Calculated properties

r²SCAN+U gives CrO(OH) (Pmn21) a lowest optical phonon frequency at Γ of 223 cm^-1.